At the DFT-PBEsol level, Co4Mn3Fe in Im-3m shows a unit-cell volume (Z = 2) of 177.7 Å³.